crystal, theory, remark, result
SrZr0.25Sn0.75O3/LaAl0.75In0.25O3 on KTaO3(001), a dielectric-dependent hybrid + spin-orbit coupling, -, hole barrier from the first layer into the second -0.753 eV; calculated first layer's gap 5.602 eV; calculated second layer's gap 6.165 eV
PbZr₀.₇₅Ge₀.₂₅O₃/CaHfO₃ interface on KTaO₃(001), a dielectric-dependent hybrid + spin-orbit coupling, -, hole barrier from the first layer into the second 1.078 eV; calculated first layer's gap 3.066 eV; calculated second layer's gap 6.695 eV
ZnO/Mg₀.₁₂₅Cd₀.₁₂₅Zn₀.₇₅O interface on GaN(10−10), HSE06 + spin-orbit coupling, this method failed a lab check: barrier for holes, hole barrier from the first layer into the second 0.0439 eV
β-Al₁.₂₅Ga₀.₇₅O₃/β-Al₁.₅Ga₀.₅O₃ interface on β-Al₁.₅Ga₀.₅O₃(001), a dielectric-dependent hybrid + spin-orbit coupling, this method failed a lab check: barrier for holes, hole barrier from the first layer into the second 0.092 eV